First-principles data

r²SCAN+rVV10 with HSE06 band edges run on Cu(111) on a zinc blende-structured SiC(110) substrate finished: electron barrier height = 0.57 eV; vs experiment: Cu on SiC: Schottky barrier for electrons = 1.3 eV (300 K, n-type; average where reported values spread)
HSE06+SOC run on Na2ZnAlF7 (space group Imma), conduction electrons finished: largest ratio of power factor to scattering time at 300 K = 3.1 ×10¹⁰ W/(m K² s), largest ratio of power factor to scattering time at 600 K = 8.7 ×10¹⁰ W/(m K² s), largest ratio of power factor to scattering time at 900 K = 16 ×10¹⁰ W/(m K² s)
r2SCAN meta-GGA run on LaScS3 (space group Pnma) finished: Vzz at the La nucleus = -4.34 ×10²¹ V/m², electric field gradient asymmetry η at the lanthanum nucleus = 0.51, magnitude of e²qQ/h at the La site = 21.6 MHz, highest nuclear quadrupole resonance frequency of lanthanum = 4.51 MHz, Vzz at the Sc nucleus = -2.15 ×10²¹ V/m², electric field gradient asymmetry η at the scandium nucleus = 0.87
PET-OMAD-S (machine-learned potential) run on Ta3W5 (space group Im-3m) finished: vL (polycrystal) = 4.396 km s⁻¹, polycrystalline transverse sound velocity = 2.100 km s⁻¹, Debye temperature from elastic constants = 277.3 K
HSE06 hybrid DFT run on alpha-Al2O3, Cl substitutional on O neighboring a Mg substitutional on Al (Cl_{O}–Mg_{Al}) finished: (+2/0) charge transition level above the VBM = 0.60 eV, (+2/0) charge transition level below the CBM = 7.51 eV
r²SCAN+SOC run on FeGa3 (space group P42/mnm), conduction electrons (remark: The undoped crystal's own electrons and holes change the coefficient by 10 μV/K or more up to 10¹⁹ per cm³ at 600 K and up to 10²⁰ at 900 K, and the second set's often at heavier doping and lower temperature too. Those values hang on the gap, and on giving electrons and holes the same relaxation time. HSE06 gives these bands a gap of 0.94 eV) finished: Seebeck coefficient (1e+18 cm⁻³ doping, 600 K) = -208 uV/K, Seebeck coefficient (1e+19 cm⁻³ doping, 600 K) = -506 uV/K, Seebeck coefficient (1e+20 cm⁻³ doping, 600 K) = -340 uV/K, Seebeck coefficient (1e+21 cm⁻³ doping, 600 K) = -182 uV/K
r2SCAN meta-GGA run on Ti5NbCo6 (space group Immm) finished: Nb local moment = 0.20 μ_B
HSE06 hybrid DFT run on Na3CdIn2O6 (space group C2/m) finished: calculated minimum vertical gap between the valence and conduction bands = 0.65 eV